First-principles data

Ba2ScSbO6 [Fm-3m, No. 225], electron trapped by its own lattice distortion by r2SCAN -> polaron binding energy 0.63 eV, energy level below the conduction band minimum 2.02 eV, lattice distortion energy 1.39 eV
Zn2SeS [P3m1, No. 156], self-trapped hole (STH) by r2SCAN (remark: no self-trapped carrier was found) -> polaron binding energy 0.00 eV
CaAl2SiO6 [Cc, No. 9], electron trapped by its own lattice distortion by r2SCAN -> polaron binding energy 0.59 eV, energy level below the conduction band minimum 3.29 eV, lattice distortion energy 2.70 eV, hopping barrier 0.59 eV
Rb2TbScTe4 [P2/m, No. 10], electron trapped by its own lattice distortion by r2SCAN+rVV10 (remark: no self-trapped carrier was found) -> polaron binding energy 0.00 eV
inverse spinel Zn2SnO4 [Imma], self-trapped electron by r2SCAN (remark: no self-trapped carrier was found) -> polaron binding energy 0.00 eV
β-SnS [Cmcm], self-trapped electron by r2SCAN+rVV10 (remark: By its imaginary polar vibration the perfect crystal would distort at 0 K, and these numbers are for the undistorted form; no self-trapped carrier was found) -> polaron binding energy 0.00 eV
MgHg3Se4 [P-43m, No. 215], electron trapped by its own lattice distortion by r2SCAN+rVV10 (remark: no self-trapped carrier was found) -> polaron binding energy 0.00 eV
Mg2GeSiN4 [Pmn2_1, No. 31], electron trapped by its own lattice distortion by r2SCAN (remark: no self-trapped carrier was found) -> polaron binding energy 0.00 eV
Cu2Ga2SeS3 [C2, No. 5], electron trapped by its own lattice distortion by r2SCAN (remark: no self-trapped carrier was found) -> polaron binding energy 0.00 eV